CaCu5-type LaNi$_5$ (P6/mmm, #191); r²SCAN; total magnetic moment per formula unit 1.78 μB
Mn$_3$Co$_4$Pt (P$\bar{4}$m2, #115); MVS (remark: another spin order may be lower); total magnetic moment per formula unit 3.03 μB
K$_2$InMnF$_6$ (Fm$\bar{3}$m, #225); r²SCAN (remark: another spin order may be lower); total magnetic moment per formula unit 4.24 μB
Ti$_3$CrTe$_6$ (R$\bar{3}$, #148); HSE (remark: doubtful); total magnetic moment per formula unit 2.09 μB
Sc$_2$V (P$\bar{6}$m2, #187); GGA-PBEsol (remark: another spin order may be lower); total magnetic moment per formula unit 0.72 μB
KLi$_2$FeO$_3$ (Cmcm, #63); r²SCAN; total magnetic moment per formula unit 0.00 μB
Co$_2$FeSi (Fm$\bar{3}$m, #225); PBE+D3; total magnetic moment per formula unit 5.38 μB
LaTe (Pm-3m); GGA-PBE; total magnetic moment per formula unit 0.49 μB
GdPt$_3$ (Pm$\bar{3}$m, #221); rev-vdW-DF2+U (remark: other calculations of this phase find no net moment); total magnetic moment per formula unit 7.03 μB
Li3BO3 (R3m); PBE0; total magnetic moment per formula unit 0.00 μB
Ti$_2$Rh$_6$B (Fm$\bar{3}$m, #225); r²SCAN; total magnetic moment per formula unit 0.00 μB
Al5SiP4 (R3m); r²SCAN; total magnetic moment per formula unit 0.00 μB
IrCoAl$_2$ (P4/mmm, #123); SCAN; total magnetic moment per formula unit 0.41 μB
CuFe(CO$_3$)$_2$ (P$\bar{1}$, #2); r2SCANh; total magnetic moment per formula unit 0.00 μB
NaCa$_2$AlSe$_4$ (Pmn2$_1$, #31); r²SCAN; total magnetic moment per formula unit 0.00 μB
VMo$_2$PtSe$_8$ (P2/m, #10); r2SCAN+rVV10 (remark: another spin order may be lower); total magnetic moment per formula unit 1.31 μB
PbF$_3$ (P2$_1$/m, #11); HSE06+D3; total magnetic moment per formula unit 0.00 μB
FrNdZnPo3 (Cmcm); r2SCAN+rVV10 (remark: 4f moments left out); total magnetic moment per formula unit 0.00 μB
CuNiS$_2$ (Cmc2$_1$, #36); r²SCAN; total magnetic moment per formula unit 0.00 μB
CaAlSi (I4$_1$md, #109); r²SCAN; total magnetic moment per formula unit 0.00 μB
VPH$_4$Cl$_3$ (P6$_3$mc, #186); r²SCAN; total magnetic moment per formula unit 0.00 μB
Ca$_2$TeCl$_2$ (R$\bar{3}$m, #166); HSE06+D3; total magnetic moment per formula unit 0.00 μB
PtMn (P4/mmm, #123); r²SCAN (remark: not the ground state); total magnetic moment per formula unit 4.55 μB
ZrB12 (Fm-3m); r²SCAN; total magnetic moment per formula unit 0.00 μB